First-principles data

ZrRuBr6 (P31m) was studied in r²SCAN+rVV10, where its unit cell volume equals 229.6 Å³, its number of formula units Z equals 1 and its volume per atom equals 28.70 Å³.